DFT results

Formula & Space group & Theory & Remark & Result \\
\hline
TaWCr2 & Fm-3m & r2SCAN & metallic, and in good metals electrons carry most of the heat & bulk over shear modulus 2.45; longitudinal sound speed 5.46 km/s; transverse sound speed 2.81 km/s; mean sound speed 3.15 km/s; Debye temperature 388 K; minimum lattice thermal conductivity 1.1 W/(m K) \\
RhTi2Se4 & C2/m & r2SCAN & - & elastic constant (C11) 153 GPa; elastic constant (C12) 60.9 GPa; elastic constant (C13) 58.4 GPa; elastic constant (C22) 158 GPa; elastic constant (C23) 64.3 GPa; elastic constant (C33) 149 GPa \\
CeSmN$_2$ & R$\bar{3}$m & r2SCAN & - & unscreened plasma energy of free electrons 2.35 eV; least unscreened plasma energy over polarisations 1.98 eV; lowest plasmon 12.80 eV; sunlight absorbed by an opaque piece 66 %; daylight through a 10 nm film 57 %; width of hyperbolic range 0.00 eV \\
BaTiRuAs$_2$ & I$\bar{4}$m2 & r2SCAN & - & resistivity times mean free path, ρλ (along c) 81.24 10⁻¹⁶ Ω m² \\